Q: What does hybrid DFT (HSE06) give for Cl on O's site in LaY7O12 (space group C2/c) (site 8f at 0.13 0.36 0.03)?
A: The ε(+1/0) − E_v is 4.64 eV, the E_c − ε(+1/0) is 0.93 eV, the ε(0/−1) − E_v is 5.28 eV and the E_c − ε(0/−1) is 0.29 eV.

Q: What does r2SCAN with HSE06 band edges give for a lithium substitutional on zinc (LiZn) in zinc metagermanate ilmenite?
A: The ε(0/−1) − E_v is 0.94 eV and the E_c − ε(0/−1) is 3.48 eV.

Q: What does r2SCAN with HSE06 band edges give for a lithium substitutional on zinc (LiZn) in zincblende zinc monosulfide (space group F-43m, #216) (remark: further charges may be stable)?
A: The ε(0/−1) − E_v is 0.26 eV and the E_c − ε(0/−1) is 3.11 eV.
Measurements on ZnS (phase not stated) find a defect level above the valence band of 150 meV, or 0.15 eV (for Li, acceptor).

Task: estimate the DFT (r2SCAN) result for Zr on Si's site in amorphous Si4O5N2 (mean over sites) (remark: the same calculation in HSE06 failed its lab check in oxides; a learned potential made the glass).
Answer: ε(+1/0) − E_v -0.27 eV and ε(0/−1) − E_v 3.81 eV

Task: estimate the hybrid DFT (HSE06) result for a samarium substitutional on strontium (SmSr) in Sr5Ge2N6 (space group C2/c, #15) (site 8f at 0.16 0.41 0.72) (remark: 4f levels left out).
Answer: ε(+1/0) − E_v 2.51 eV and E_c − ε(+1/0) 0.00 eV

Q: What does r2SCAN with HSE06 band edges give for a missing antimony atom (VSb) in ordered AlSb0.125As0.875 (space group F-43m, #216) (remark: further charges may be stable)?
A: The ε(+3/+1) − E_v is 0.01 eV, the E_c − ε(+3/+1) is 1.65 eV, the ε(+1/0) − E_v is 1.13 eV, the E_c − ε(+1/0) is 0.53 eV, the ε(0/−1) − E_v is 1.16 eV and the E_c − ε(0/−1) is 0.50 eV.

Task: estimate the hybrid DFT (HSE06) result for a vanadium substitutional on copper in SrCuInS3 (space group P2_1/m, #11).
Answer: ε(+2/+1) − E_v 0.75 eV, E_c − ε(+2/+1) 0.92 eV, ε(+1/0) − E_v 1.32 eV, E_c − ε(+1/0) 0.34 eV, ε(0/−1) − E_v 1.44 eV and E_c − ε(0/−1) 0.22 eV

Task: estimate the DD-RSH-CAM result for C on P's site in MgHgSn2P4 (space group I-4).
Answer: ε(0/−1) − E_v 0.03 eV and E_c − ε(0/−1) 1.35 eV

Q: What does r2SCAN with HSE06 band edges give for a missing oxygen atom (VO) in CsOH·2H2O (space group Pca2_1, #29) (site 4a at 0.2 0.19 0.69) (remark: further charges may be stable)?
A: The ε(+2/0) − E_v is 3.60 eV and the E_c − ε(+2/0) is 2.83 eV.

Task: estimate the hybrid DFT (HSE06) result for a strontium substitutional on silver (SrAg) in KAgHfTe2Se (space group P2_1/m, #11).
Answer: ε(+1/0) − E_v 0.59 eV and E_c − ε(+1/0) 0.03 eV

Q: What does hybrid DFT (HSE06) give for a titanium substitutional on niobium (TiNb) in Ba3Nb2O2(PO4)4 (space group P-1, #2) (remark: further charges may be stable)?
A: The ε(+1/−1) − E_v is 1.25 eV and the E_c − ε(+1/−1) is 3.64 eV.

Task: estimate the PBE0 result for the tantalum–zirconium complex (TaHf–ZrHf) in baddeleyite-type hafnium(IV) oxide.
Answer: ε(+1/0) − E_v 4.95 eV and ε(0/−1) − E_v 5.56 eV